Simulation summary

| formula | space group | theory | shortest Be–P bond length [Å] | shortest Be–As bond length [Å] | shortest Si–P bond length [Å] |
|---|---|---|---|---|---|
| Be2Si2AsP3 | C2 | DFT (r2SCAN) | 2.17 | 2.24 | 2.25 |